Computed values

## As₅P₃ (P1), P1-type order, 58% pairs of dissimilar atoms
r²SCAN+D3(BJ) results
energy relative to the P1 order with 75% unlike pairs: -9.401 meV/atom